compound & symmetry & functional & result \\
\hline
ZrSnGeSi₃N₈ & R3m, #160 & DFT (PBEsol) & unit cell volume (hexagonal axes) 431.5 Å³; number of formula units Z 3 \\
MgGeO2 & P4/nmm & rev-vdW-DF2 & unit cell volume 107.7 Å³; number of atoms in the cell 8 \\
ZrWS₄ & Cm, #8 & DFT-LDA & unit cell volume 219.5 Å³; number of atoms in the cell 12 \\
Sr2Ca2Zn2BiAs3 & Cm & BEEF-vdW & unit cell volume (Z = 2) 552.6 Å³; volume per atom 27.63 Å³ \\